Within r2SCAN, monoclinic YSc3Hf2N6 in C2/m is found to have a plasma frequency ωp of 5.41 eV, a root-mean-square Fermi velocity of 8.57 ×10⁵ m/s, a bulk resistivity × electron mean free path of 14.8 ×10⁻¹⁶ Ω m², a min. plasma freq. of 5.25 eV, a maximum Drude plasma frequency of 5.51 eV and a ρλ along the most favorable axis of 14.0 ×10⁻¹⁶ Ω m².
tetragonal CaFe2Si2 in I4/mmm (-2% uniaxial strain along [100]) was studied in HSE12 (remark: doubtful), where its volume equals 17.0 Å³/atom.